We ran r2SCAN on HfNb3GaC3 (R3m, No. 160) and found that its ΔHf is -0.71 eV atom⁻¹.
We ran PBEsol on rutile SnO2 (P42/mnm, No. 136) (at 12 GPa) and found that its effective mass of electrons is 0.21 m_e. Experiment gives SnO2 (P42/mnm) at ambient pressure an electron mass of 0.3 m_e (density-of-states).
We ran PBEsol on KNa3O2 (Pn-3m, No. 224) and found that its density is 2.382 g/cm³, its average nearest-neighbor distance is 2.512 Å, its unit-cell edge length a is 5.801 Å, its Na–neighbour distance averaged over the 4 closest atoms is 2.512 Å and its K–neighbour distance averaged over the 4 closest atoms is 2.512 Å.
We ran r2SCAN on NbRuRhAl (P4mm, No. 99) and found that its average volume per atom is 14.5 Å^3/atom.
When Ti2HfCN2 (P3m1, No. 156) is calculated with r2SCAN, the ΔHf is -1.64 eV atom⁻¹.
When SrCdSn2O6 (R3, No. 146) is calculated with HSE06, the average volume per atom is 13.8 Å^3/atom.
When Ag2HgI4 (I-42m) is calculated with r²SCAN+rVV10, the magnetization M is 0.00 Bohr magnetons per atom.
When Ni3ZnC (Pm-3m) is calculated with r2SCAN, the shear modulus G is 62 GPa and the E-modulus is 169 GPa.
When La2TiO3S2 (Cm, No. 8) is calculated with r2SCAN, the average volume per atom is 19.0 Å^3/atom.
We ran r2SCAN on ζ-Nb4C3 and found that its magnetization M is 0.00 Bohr magnetons per atom.
When Li2GeS3 (C2/m) is calculated with HSE06, the calculated minimum direct energy gap is 2.05 eV.
When Zr8Fe4B (Fd-3m, No. 227) (double counting: fixed, kelvin: 600) is calculated with PBEsol+DMFT at 600 K with a fixed double counting, the proportion of states on the magnetic ions at the poorer edge of the DMFT band gap, defined as 0 if the gap is absent or set by a broad band is 0.0 %.
We ran WC on hcp Cd (at 1 GPa) and found that its N(E) within ~0.2 eV of EF is 0.222 states/eV per atom and its average vF is 14.18 10⁵ m/s.
We ran LDA on NaNbN2 (R-3m, No. 166) and found that its directional harmonic mean hole mass ⟨1/mh*⟩⁻¹ is 0.304 m_e.
When Th(CN2)2 (I4/mmm) is calculated with r2SCAN, the ΔHf is -0.78 eV atom⁻¹.
We ran PBE on LaYSc2O6 (P21/m, No. 11) and found that its ΔHf is -3.51 eV atom⁻¹.